Simulation summary

BaSr$_3$O$_4$ [Pm-3m] / DFT (r2SCAN) / strongest infrared line: 145 cm-1 / strongest infrared line's intensity: 3162 km/mol / total infrared intensity: 5311 km/mol / highest polar longitudinal frequency: 461 cm-1
ZnRhF$_5$ [C2/c] / DFT (r2SCAN) / strongest infrared line: 574 cm-1 / strongest infrared line's intensity: 578 km/mol / total infrared intensity: 1861 km/mol / highest polar longitudinal frequency: 676 cm-1
La$_2$Bi$_4$O$_9$ [C2] / DFT (r2SCAN) / strongest infrared line: 269 cm-1 / strongest infrared line's intensity: 3252 km/mol / total infrared intensity: 14939 km/mol / highest polar longitudinal frequency: 601 cm-1
SrPO3F [P21/c] / DFT (r2SCAN) / strongest infrared line: 1122 cm-1 / strongest infrared line's intensity: 713 km/mol / total infrared intensity: 2942 km/mol / highest polar longitudinal frequency: 1257 cm-1
SnIrSe [P21/c] / DFT (r2SCAN) / strongest infrared line: 168 cm-1 / strongest infrared line's intensity: 252 km/mol / total infrared intensity: 851 km/mol / highest polar longitudinal frequency: 258 cm-1
SrMoO$_3$ [P-1] / r²SCAN+U and HSE06 / strongest infrared line: 582 cm-1 / strongest infrared line's intensity: 1510 km/mol / total infrared intensity: 7218 km/mol / highest polar longitudinal frequency: 716 cm-1
Ta$_2$RuPtSn$_2$ [I-42d] / DFT (r2SCAN) / strongest infrared line: 241 cm-1 / strongest infrared line's intensity: 698 km/mol / total infrared intensity: 2605 km/mol / highest polar longitudinal frequency: 268 cm-1
Y$_4$O$_4$Te$_3$ [Amm2] / DFT (r2SCAN) / strongest infrared line: 357 cm-1 / strongest infrared line's intensity: 2754 km/mol / total infrared intensity: 9659 km/mol / highest polar longitudinal frequency: 515 cm-1
BiAlO$_3$ [Pmc2$_1$] / DFT (r2SCAN) / strongest infrared line: 412 cm-1 / strongest infrared line's intensity: 839 km/mol / total infrared intensity: 4909 km/mol / highest polar longitudinal frequency: 790 cm-1